Simulation summary

1. Co₃Nb₃Sb₄ in I4̄3d: r2SCAN+rVV10 bulk modulus 162 GPa